Simulation summary

With r²SCAN, with independent particles, we obtain for BaBiO<sub>3</sub> [Pm-3m] a film's extinction coefficient k at 365 nm of 0.45 and a film's refractive index n at 365 nm of 1.99.
With r²SCAN, with independent particles, we obtain for Ba2Sb3As [Pm] a film's extinction coefficient k at 365 nm of 2.02 and a film's refractive index n at 365 nm of 2.54.
With r²SCAN with the gap of HSE06, with independent particles, we obtain for Ag<sub>6</sub>Sn<sub>3</sub>Ge<sub>3</sub>Si<sub>4</sub>P<sub>12</sub> [Cm] a film's extinction coefficient k at 365 nm of 2.45 and a film's refractive index n at 365 nm of 3.97.
Calculations on Tm [R-3m] with r²SCAN, with independent particles yield a film's extinction coefficient k at 365 nm of 2.80 and a film's refractive index n at 365 nm of 1.73.
With r²SCAN with the gap of HSE06, with independent particles, we obtain for SrCdZnSb2 [P3m1] a film's extinction coefficient k at 365 nm of 2.87 and a film's refractive index n at 365 nm of 3.89.
Calculations on Mn<sub>5</sub>Co<sub>3</sub> [Cmmm] with r²SCAN+rVV10, with independent particles yield a film's extinction coefficient k at 365 nm of 3.23 and a film's refractive index n at 365 nm of 2.85.
With r²SCAN, with independent particles, we obtain for TiNbRe<sub>2</sub> [Fm-3m] a film's extinction coefficient k at 365 nm of 2.94 and a film's refractive index n at 365 nm of 4.18.